| crystal | symmetry | functional | superconducting transition temperature from isotropic Eliashberg theory [K] |
|---|---|---|---|
| ordered Mg2In2.5Ga0.5 | P-1 | isotropic Eliashberg theory in r2SCAN | 1.6 |
| Ta5ZrC5 | C2/m | isotropic Eliashberg theory in r2SCAN | 1.1 |